First-principles data

compound	space group	case	functional	remark	result
chalcopyrite copper indium ditelluride	-	valence-band holes	HSE06 with spin–orbit coupling	-	peak thermoelectric power factor per relaxation time at 900 K for a thermopower magnitude of 100 μV/K or more 30 ×10¹⁰ W/(m K² s)
Ta4CuGe	P4/mcc	-	DFT-r2SCAN	-	mean Bader charge on tantalum atoms 0.64 e; mean Bader charge on copper atoms -1.27 e; mean Bader charge on germanium atoms -1.28 e
Co1 N6 Na3 O12	#148	-	r²SCAN+U shifted to the HSE06 gap	-	direct optical absorption onset E<sub>onset</sub> at 1 μm⁻¹ 4.23 eV; calculated absorption onset energy minus bandgap 0.02 eV; direct optical absorption onset E<sub>onset</sub> at 10 μm⁻¹ 4.25 eV; direct contribution to the absorption coefficient at 589 nm 0.00 per μm; theoretical maximum power conversion efficiency of a 0.5 μm thick solar cell from direct absorption 0.0 %
Ca1 In2 Pd1	#63	-	DFT-r2SCAN	without LO-TO splitting	highest optical phonon frequency at Γ 191 cm-1
K2Pr4O2Cl9	P21/m	-	r²SCAN+rVV10	-	principal component of the electric field gradient at the potassium site 2.31 ×10²¹ V/m²; η<sub>Q</sub>(K) 0.50; size of the K NMR quadrupolar coupling C<sub>Q</sub> 3.37 MHz; frequency of the uppermost K NQR line 1.76 MHz; principal component of the electric field gradient at the oxygen site 1.16 ×10²¹ V/m²; η<sub>Q</sub>(O) 0.54
Ge1 Si1 W1	#107	-	PET-OMAD-S (machine-learned potential)	without LO-TO splitting	highest optical phonon frequency at Γ 357 cm-1
cubic ZrC (100)/tetragonal Co<sub>2</sub>B (101) junction	-	-	r²SCAN+rVV10	-	W<sub>sep</sub> 3.59 J/m²; shortest nearest-neighbor distance across the interface 1.66 Å; contact potential difference Φ(ZrC) − Φ(Co<sub>2</sub>B) -0.47 eV
monoclinic Ga<sub>2</sub>O<sub>3</sub> (100)/orthorhombic CaSc<sub>2</sub>O<sub>4</sub> (100) junction	-	-	r²SCAN+rVV10	-	W<sub>sep</sub> 1.27 J/m²; shortest nearest-neighbor distance across the interface 1.95 Å; dipole-induced potential shift at the interface 1.52 eV
O4 Sb1 Se1 V1	#129	-	r²SCAN+U+rVV10	the magnetic order is undecided	net magnetic moment μ 0.01 Bohr magnetons per atom
Sc2AlN	P63/mmc	-	PET-OMAD-S (machine-learned potential)	-	B<sub>0</sub> 100 GPa
MgMoTeO6	P21212	-	r²SCAN+rVV10 and r²SCAN	-	maximum squared thickness-shear coupling factor 0.1 %; highest e<sub>31</sub>,f under substrate clamping 0.12 C/m2; maximum energy harvesting figure of merit 0.1 GPa
Ag1 B1 Hf1	#63	-	DFT-r2SCAN	-	principal component of the electric field gradient at the hafnium site -7.55 ×10²¹ V/m²; η<sub>Q</sub>(Hf) 0.68; size of the Hf NMR quadrupolar coupling C<sub>Q</sub> 615 MHz; frequency of the uppermost Hf NQR line 125 MHz; principal component of the electric field gradient at the silver site 1.27 ×10²¹ V/m²; η<sub>Q</sub>(Ag) 0.12
La2MgIr3P4	P-4m2	-	DFT-r2SCAN	-	CIELAB lightness L* 67; a* 1; color parameter b* 1; CIELAB chroma 1
Au1 Ca1 Sc1 Se3	#11	valence-band holes	r²SCAN with spin–orbit coupling	The undoped crystal's own electrons and holes change the coefficient by 10 μV/K or more up to 10¹⁹ per cm³ at 300 K, up to 10²⁰ at 600 K and up to 10²⁰ at 900 K, and the second set's often at heavier doping and lower temperature too. Those values hang on the gap, and on giving electrons and holes the same relaxation time. r2SCAN usually makes a gap too narrow. HSE06 gives these bands a gap of 0.18 eV	maximum power factor divided by relaxation time at room temperature 5.7 ×10¹⁰ W/(m K² s); maximum power factor divided by relaxation time at 600 K 7.9 ×10¹⁰ W/(m K² s); maximum power factor divided by relaxation time at 900 K 7.7 ×10¹⁰ W/(m K² s)
Zr3Zn2Al3	Cmcm	-	DFT-r2SCAN	metallic, and in good metals electrons carry most of the heat	B/G 1.49; longitudinal sound velocity 6.25 km/s; transverse elastic wave velocity v<sub>t</sub> 3.72 km/s; mean sound speed 4.12 km/s; Debye temperature T<sub>D</sub> 467 K; κ<sub>L</sub>,min 1.1 W m⁻¹ K⁻¹
Cd1 Mg4 S5	#36	-	DFT-HSE06	-	calculated smallest valence-to-conduction band separation at the same k-point 3.94 eV